RbSn3As3 in Pnma, temperature: 900, bands: hse06, carriers: holes, doping: 19; AMSET without the carriers' screening of phonons (r2SCAN's bands fitted to HSE06's, with spin-orbit coupling); μ_h (AMSET, 900 K): 11 cm2/V·s; second-best-axis μ_p at 900 K computed with AMSET: 14 cm2/V·s; relative contribution of polar optical phonons to hole scattering in the pure crystal at 900 K: 82 %; 1/τ_POP (holes, pure crystal, 900 K): 145.1 per ps; μ_h (p = 10¹⁹ cm⁻³, 900 K, AMSET): 10 cm2/V·s; σ (p = 10¹⁹ cm⁻³, 900 K, AMSET): 16 S/cm